Computed values

N on O's site in Y3IrO6 (R-3) (site 18f at 0.03 0.2 0.89, in the growth that favours it most) was studied in r2SCAN with HSE06 band edges (remark: further charges may be stable), where its formation energy (charge 0, Fermi level at VBM) equals 3.57 eV and its formation energy (charge -1, Fermi level at VBM) equals 4.51 eV.
Within r2SCAN+rVV10, C15H14Cl2CuN6O2 (P-1) is found to have a calculated minimum direct band gap of 1.30 eV.
thallium lutetium telluride (TlLuTe2) (P63/mmc) was studied in r2SCAN+SOC, where its hole effective mass (harmonic mean over directions) equals 0.208 mₑ.
C6H11NO2 (P-1) (+0.5% uniaxial strain along [010]) was studied in r2SCAN+D3(BJ)-ATM (remark: doubtful: a label or description may not fit the structure that was computed), where its hole effective mass (harmonic mean over directions) equals 4.301 mₑ and its axial stress under uniaxial loading (tensile positive) equals 0.183 GPa.
Within r2SCAN meta-GGA, intermetallic Ti3FeNi2 (P4/mmm) is found to have a Ti 3d orbital occupancy per atom of 2.9, a titanium 3d band centre (filled states only, Fermi level at zero) of -2.26 eV, a Fe 3d orbital occupancy per atom of 6.9, an iron 3d band centre (filled states only, Fermi level at zero) of -2.07 eV, a Ni 3d orbital occupancy per atom of 8.8 and a nickel 3d band centre (filled states only, Fermi level at zero) of -2.44 eV.
Zr6CoAs2 (P-62m) was studied in r2SCAN meta-GGA, where its slope of ω(P) for the highest-energy phonon equals 2.5 cm-1/GPa, its Grueneisen coefficient of the highest-lying vibrational mode equals 1.45, its min. Grüneisen γ (modes ≥ 50 cm-1) equals 0.6 and its K0 equals 131 GPa.
In0.5Al0.5As on (001) In0.5Ga0.5As with N substitution for As at the interface (1.44×10¹⁴ per cm²) was studied in HSE06 hybrid DFT, where its substitutional impurity energy on the arsenic site in the bulk region of In0.5Ga0.5As, referenced to the principal interface site equals 0.66 eV, its site energy when replacing arsenic in the second atomic layer of In0.5Al0.5As, with the main interface site taken as zero equals 0.00 eV and its substitutional impurity energy on the arsenic site in the bulk region of In0.5Al0.5As, referenced to the principal interface site equals 0.01 eV.
Within r2SCAN+SOC, intermetallic BaNi2In (Cmcm) is found to have a Ni orbital moment for magnetization along the b axis of 0.040 Bohr magnetons and a Ni orbital moment for magnetization along the a axis of 0.023 Bohr magnetons.
Ti2Ni2AlSb (I-42d) was studied in r2SCAN+SOC (remark: The undoped crystal's own electrons and holes change the coefficient by 10 μV/K or more up to 10¹⁹ per cm³ at 600 K and up to 10²⁰ at 900 K, and the second set's often at heavier doping and lower temperature too. Those values, of which some even have their sign reversed, hang on the gap, and on giving electrons and holes the same relaxation time. HSE06 gives these bands a gap of 0.79 eV), where its equilibrium electron-hole pair density of the undoped crystal at 600 K equals 8.4e+17 cm^-3 and its equilibrium electron-hole pair density of the undoped crystal at 900 K equals 1.5e+19 cm^-3.
Cu2 Si1 Te3 (Imm2) was studied in HSE06 hybrid DFT, where its calculated energy gap equals 0.00 eV.
orthorhombic LaAsTe (001) covered by cubic ZnSe (100) was studied in r2SCAN+rVV10 with HSE06 band edges, where its VBO (film − the substrate) equals -0.819 eV and its CBO (film − the substrate) equals 1.07 eV.
Within r2SCAN meta-GGA, bismuth scandate (BiScO3) (R-3) (at 300 K) is found to have a lattice thermal conductivity along the a axis of 2.7 W/m·K, a κ_lat (b axis) of 2.7 W/m·K and a phonon thermal conductivity parallel to c of 2.2 W/m·K.
BaBi2HfO6 (R3) was studied in MACE-MPA-0+D3(BJ) (machine-learned potential), where its lowest zone-center optical phonon frequency (negative if imaginary) equals 80.02 cm⁻¹.
nickel gallium arsenide (Ni12Ga3As) (P4/mmm) was studied in r2SCAN meta-GGA, where its As-site Vzz equals 2.28 ×10²¹ V/m², its As quadrupolar asymmetry parameter ηQ equals 0.00, its magnitude of the As quadrupole coupling constant equals 17.1 MHz and its max. NQR freq. (As) equals 8.56 MHz.
Within HSE06 hybrid DFT, rubidium actinium plutonium telluride (Rb3Ac2PuTe6) (C2/m) is found to have a calculated energy gap of 2.16 eV.
Cs4 O8 Se1 Te1 (Cmmm) was studied in r2SCAN meta-GGA (remark: doubtful), where its hole effective mass (harmonic mean over directions) equals 1.379 mₑ.
GaAlBr4 (Pnna) was studied in r2SCAN+rVV10 shifted to the HSE06 gap, where its direct absorption onset at α = 1 μm⁻¹ equals 4.75 eV, its calculated absorption onset energy minus bandgap equals 0.11 eV, its direct absorption onset at α = 10 μm⁻¹ equals 4.76 eV, its α_dir(589 nm) equals 0.00 per μm and its ideal solar cell efficiency for a 0.5 μm thick absorber with direct absorption only equals 0.0 %.
Within DFT (PBEsol), intermetallic Fe5Co6Ga (Cmmm) is found to have a calculated energy gap of 0.00 eV.
Within r2SCAN meta-GGA, the (110) facet of barium copper fluoride (Ba2CuF6) (Cmce) (outermost layer F, subsurface Ba) is found to have a surface formation energy of 0.59 J/m^2.
tetragonal Hf2Si (001) deposited on cubic Au (100) was studied in r2SCAN+rVV10, where its ideal work of separation equals 4.47 J/m^2, its d_min (film–substrate) equals 2.80 Å and its junction contact potential equals -0.81 eV.
Within r2SCAN+rVV10, Cs3SbS3 (P213) is found to have a crystal density of 3.84 g/cc, an energy above the convex hull of competing phases of -85 meV per atom and a crystal binding energy relative to isolated atoms of 3.23 eV per atom.
Interstitial P in Sb16Se21S3 (P-1) was studied in r2SCAN+rVV10, against HSE06's band edges, where its defect donor level below the conduction band edge equals 0.72 eV, its acceptor level above the VBM equals 0.75 eV and its depth of the deepest CTL from the closest band edge equals 0.72 eV.
Within HSE06 hybrid DFT, As2 Eu1 O8 Sn1 (C2/m) is found to have a calculated energy gap of 0.58 eV.
C1 Ge2 La2 Mo2 (C2/m) was studied in r2SCAN meta-GGA, where its distance between the nearest molybdenum and carbon atoms equals 2.03 Å, its distance between the nearest molybdenum and germanium atoms equals 2.61 Å and its distance between the nearest lanthanum and carbon atoms equals 2.76 Å.